Computed values

Compound & Symmetry & Method & Unit cell volume (Z = 1) [Å³] \\
\hline
La2InCd & P4/mmm & r2SCAN & 123.2 \\